Calculated properties

Ta3Fe3S8 [R-3m] was studied in MACE-MPA-0 (machine-learned potential), where its unit-cell volume (hexagonal axes) equals 752.0 Å³ and its number of atoms in the cell equals 42.
Within r2SCAN+rVV10, Rb2SeBr2Cl4 [I4/mmm] is found to have a unit-cell volume of 517.9 Å³, a number of formula units Z of 2 and a volume per atom of 28.77 Å³.
Mo4AgGeC2 [P-6m2] was studied in rev-vdW-DF2, where its unit-cell volume equals 111.3 Å³ and its number of formula units Z equals 1.
TaSi5Ge6 [C222] was studied in GFN1-xTB (tight binding), where its unit-cell volume equals 552.1 Å³ and its number of atoms in the cell equals 24.